Computed values

[r2SCAN] orthorhombic Y₃Mg₄Cu₄ (Immm): plasma energy = 4.14 eV, root-mean-square Fermi velocity = 4.44 ×10⁵ m/s, product of resistivity and mean free path = 14.1 ×10⁻¹⁶ Ω m², lowest free-carrier plasma energy = 3.66 eV, ωp,max = 4.56 eV, ρλ product along the best axis = 10.8 ×10⁻¹⁶ Ω m²
[r2SCAN+rVV10] Bi-IV (Cmce): plasma energy = 6.00 eV, root-mean-square Fermi velocity = 9.60 ×10⁵ m/s, product of resistivity and mean free path = 13.9 ×10⁻¹⁶ Ω m², lowest free-carrier plasma energy = 5.64 eV, ωp,max = 6.51 eV, ρλ product along the best axis = 12.2 ×10⁻¹⁶ Ω m²
[r2SCAN] orthorhombic Sc₂ZrNiCu₂In₃ (Amm2): plasma energy = 2.71 eV, root-mean-square Fermi velocity = 3.23 ×10⁵ m/s, product of resistivity and mean free path = 23.0 ×10⁻¹⁶ Ω m², lowest free-carrier plasma energy = 1.18 eV, ωp,max = 4.25 eV, ρλ product along the best axis = 10.2 ×10⁻¹⁶ Ω m²
[r2SCAN] tetragonal HfRuPt₂ (P4/mmm): plasma energy = 4.98 eV, root-mean-square Fermi velocity = 5.07 ×10⁵ m/s, product of resistivity and mean free path = 10.7 ×10⁻¹⁶ Ω m², lowest free-carrier plasma energy = 4.62 eV, ωp,max = 5.63 eV, ρλ product along the best axis = 8.52 ×10⁻¹⁶ Ω m²